Calculated properties

formula  symmetry  case  theory  remark  result
RuFe₃Ca₂Si₄  P1  (1-12) surface  r2SCAN  -  surface energy 1.4 J/m²
Na6HCl5  C2/m  -  r2SCAN  -  energy separation between the two highest valence bands 1.35 eV
hexagonal In₂ZnS₄  P-3m1  -  r2SCAN+rVV10  -  stiffness matrix element C11 102 GPa; stiffness matrix element C12 44.3 GPa; stiffness matrix element C13 17.9 GPa; stiffness matrix element C33 40.0 GPa; stiffness matrix element C44 7.8 GPa; stiffness matrix element C14 -1.9 GPa
CrPd14Ga  P4/mmm  neutral Cr-on-Pd antisite (site 2 of 5), 32-atom cell  r2SCAN  -  density of electronic states g(E) within roughly 0.4 eV on either side of the Fermi level 1.137 states/eV per atom; degree of spin polarisation around E_F 25.26 %; maximum spin magnetic moment on a single atom 3.494 Bohr magnetons
Bi₂BaNa₄  R-3m  -  r2SCAN+rVV10  -  mean Bader basin volume V_Bader of Na 12.1 Å3; mean Bader basin volume V_Bader of Ba 32.8 Å3; mean Bader basin volume V_Bader of Bi 73.4 Å3
BaOHI  Pnma  substitutional fluorine impurity at the oxygen site, growth conditions giving the lowest defect formation energy  r2SCAN+rVV10 with HSE06 band edges  -  formation energy E_f of the defect with charge 0 for a Fermi level at the top of the valence band 3.21 eV; formation energy E_f of the defect with charge -1 for a Fermi level at the top of the valence band 5.89 eV
ScLuO₂  R-3m  -  r2SCAN  -  B_0 131 GPa
Ga₂BaSiS₆  P1  -  r2SCAN  -  stiffness matrix element C45 3.7 GPa; stiffness matrix element C46 0.8 GPa; stiffness matrix element C56 4.5 GPa
ordered Ta₂.₅Nb₀.₅Si₂  P4/m  -  MS-B86bl  -  ΔE_f -0.5 eV atom⁻¹
CsSH  I4/m  -  r2SCAN+rVV10  without LO-TO splitting  top zone-centre optical mode 2509 cm⁻¹
CsCl-type AgF  -  holes  HSE06 + SOC  -  300 K Seebeck coefficient when doped to 1e+18 carriers per cubic centimeter 732 μV K⁻¹; 300 K Seebeck coefficient when doped to 1e+19 carriers per cubic centimeter 535 μV K⁻¹; 300 K Seebeck coefficient when doped to 1e+20 carriers per cubic centimeter 341 μV K⁻¹; 300 K Seebeck coefficient when doped to 1e+21 carriers per cubic centimeter 166 μV K⁻¹
C₃H₁₂N₁₂O₂  P-1  -  r2SCAN+rVV10  -  effective electron mass along a direction 6° from [010] 4.4 m_0; effective mass of conduction electrons along a direction inclined 12° to the reciprocal lattice vector a* 18 m_0